DFT results

beta-quartz-type AlPO$_4$ / r2SCAN / m* of holes parallel to the (001) plane: 7.7 mₑ / hole effective mass along c: 3.1 mₑ
Be$_2$TeS [I$\bar{4}$2d, No. 122] / r2SCAN / κ$_L$ along a at 300 K (BTE, r2SCAN): 30.82 W m⁻¹ K⁻¹ / κ$_{lat}$,b (300 K, BTE, r2SCAN): 30.82 W m⁻¹ K⁻¹ / κ$_{ph}$ ∥ c (300 K, BTE, r2SCAN): 34.63 W m⁻¹ K⁻¹ / phonon mean-free-path at a normalised accumulated thermal conductivity of 0.5 at 300 K (Peierls–Boltzmann equation, r²SCAN): 361.3 nm / average lattice thermal conductivity κ$_L$ at 300 K without isotope scattering (Boltzmann transport equation, r2SCAN): 37.02 W m⁻¹ K⁻¹ / 4ph scattering rate Γ$_{4ph}$ normalised by the total rate for heat-carrying modes at 300 K (BTE with r2SCAN force constants): 3.3 %
EuBe$_2$(BO$_3$)$_2$ [Fddd, No. 70] / r2SCAN / minimum B–O interatomic distance: 1.37 angstrom / minimum Be–O interatomic distance: 1.60 angstrom / minimum Eu–O interatomic distance: 2.70 angstrom
InSb$_2$Te [P4/mmm, No. 123] / r2SCAN+rVV10 / abs. cross section per particle volume (small sphere in water, 400–700 nm): 13 μm²/μm³ / abs. cross section per particle volume (small sphere in water, 700–1350 nm): 3.5 μm²/μm³